Calculated properties

Formula; Method; Theoretical first layer's gap [eV]; Theoretical second layer's gap [eV]
Ba0.5Pb0.5Zr0.5Sn0.5O3/LaLuO3 interface (substrate: Ba0.5Pb0.5Zr0.5Sn0.5O3(001)); a dielectric-dependent hybrid+SOC; 4.588; 6.608
In0.125Al0.375Ga0.5N/GaN interface (substrate: GaN(10−10)); HSE06+SOC; 3.269; 3.222
In0.3125Al0.4375Ga0.25N/Ga0.8125In0.1875N interface (substrate: ZnO(0001)); HSE06+SOC; 2.770; 2.402